Computed values

TPSS predicts that Ti3Ru (P4/mmm) (remark: doubtful: it includes the strain energy of another functional's geometry) has an energy relative to the Immm structure of 38.25 meV/atom.